[DFT (r2SCAN)] Rb2Na(CO3)F in C2: cell volume V (32 atoms) = 527.7 Å³
[HSEsol] Pb11CdSn4Te16 in Cm: cell volume V = 2071 Å³, number of formula units Z = 2
[DFT-PBEsol] cubic Rh7Zn in Fm-3m, #225: cell volume V (Z = 4) = 430.5 Å³
[PET-MAD-S 1.6 (machine-learned potential)] AgCuAl2 in Cmme: cell volume V (Z = 4) = 237.7 Å³
[DFT (r2SCAN)] monoclinic WTiN in C2/m, #12: cell volume V = 144.9 Å³, number of formula units Z = 4
[DFT (r2SCAN)] monoclinic Cu4Al in C2/m, #12: cell volume V (10 atoms) = 122.4 Å³, volume per atom = 12.24 Å³
[DFT (r2SCAN)] Rb2Cd2SnTe4 in C2/m: cell volume V (Z = 2) = 664.2 Å³, volume per atom = 36.90 Å³
[DFT (r2SCAN)] trigonal TiBe2Si2 in P-3m1, #164: cell volume V (Z = 1) = 67.00 Å³
[PET-OMAD-S (machine-learned potential)] SnGeSeTe in Amm2: cell volume V (24 atoms) = 632.2 Å³
[DFT-PBE] monoclinic CdZn2O3 in Cm, #8: cell volume V (24 atoms) = 329.5 Å³
[DFT (r2SCAN)] monoclinic Na2MoTe4O12 in C2/c, #15: cell volume V (76 atoms) = 1103 Å³
[PET-OMat-S (machine-learned potential)] tetragonal MgMoIr2 in P4/mmm, #123: cell volume V = 60.60 Å³, number of formula units Z = 1, volume per atom = 15.15 Å³
[SCAN+rVV10] monoclinic Bi2Te2O in C2/m, #12: cell volume V (Z = 2) = 275.6 Å³
[MS-PBEl] wurtzite-derived zinc antimony nitride: cell volume V (24 atoms) = 317.2 Å³, volume per atom = 13.22 Å³
[DFT (r2SCAN)] tetragonal TaCuGa2 in P4/mmm, #123: cell volume V (4 atoms) = 58.24 Å³
[DFT-PBEsol] orthorhombic Mn4Ir2Rh4Pt2AlGa3 in Fmm2, #42: cell volume V = 872.5 Å³, number of formula units Z = 4
[DFT (r2SCAN)] rhombohedral Sc2MgRh4Ga in R-3m, #166: cell volume V (hexagonal axes) = 364.8 Å³, number of atoms in the cell = 24
[MACE-MPA-0 (machine-learned potential)] monoclinic Ca4CTeI2 in C2/m, #12: cell volume V = 480.5 Å³, number of formula units Z = 2, volume per atom = 30.03 Å³
[r2SCAN+rVV10] hexagonal BaCuSb in P6_3/mmc, #194: cell volume V (Z = 2) = 172.2 Å³
[DFT (r2SCAN)] Sr6Ge2N in P21/c: cell volume V (Z = 2) = 581.9 Å³
[r2SCAN+rVV10] rhombohedral scandium(III) selenide in R-3m, #166: cell volume V (hexagonal axes) = 383.2 Å³, number of formula units Z = 3, volume per atom = 25.55 Å³
[DFT (r2SCAN)] trigonal LiMg4AlP4 in P3m1, #156: cell volume V = 184.9 Å³, number of formula units Z = 1
[r2SCANh] Be11NiSe12 in Fdd2: cell volume V = 3053 Å³, number of formula units Z = 8
[AM05] cubic silver in Fm-3m, #225: cell volume V (4 atoms) = 67.30 Å³, volume per atom = 16.83 Å³
[r2SCAN+rVV10] Sc3AlSi2 in Immm: cell volume V = 223.7 Å³, number of atoms in the cell = 12
[MS2] type-a potassium copper fluoride: cell volume V (20 atoms) = 270.8 Å³
[PBE+D3+SOC] zinc-blende aluminum phosphide in F-43m, #216: cell volume V = 166.0 Å³, number of formula units Z = 4, volume per atom = 20.75 Å³
[r2SCAN+U+rVV10] tetragonal NaCu2VO4 in I-42m, #121: cell volume V (16 atoms) = 194.2 Å³, volume per atom = 12.14 Å³
[DFT (r2SCAN)] tetragonal Mg2NiRhAs2 in P-4m2, #115: cell volume V = 99.48 Å³, number of formula units Z = 1
[MACE-MPA-0 (machine-learned potential)] tetragonal Ce2MnN2Cl2 in I4/mmm, #139: cell volume V (14 atoms) = 242.0 Å³
[DFT (r2SCAN)] HfRu4VN6 in P3m1: cell volume V = 121.3 Å³, number of atoms in the cell = 12, volume per atom = 10.11 Å³
[DFT (LDA)] rhombohedral Au2AgGa in R-3m, #166: cell volume V (hexagonal axes) = 195.4 Å³, number of atoms in the cell = 12